Calculated properties

r²SCAN+U gives BaSr₃Co₄O₁₂ (space group P1) an effective density of valence states at 300 K of 1.3e+20 per cm³, a distance to the next valence band of its spin of 0.11 eV and a distance to the valence top of the other spin of 0.10 eV.
r²SCAN+rVV10 predicts that TlPuGeS₄ (space group P1̄) has an effective density of valence states at 300 K of 7e+20 per cm³, a distance to the next valence band of its spin of 0.05 eV and a distance to the valence top of the other spin of 0.96 eV.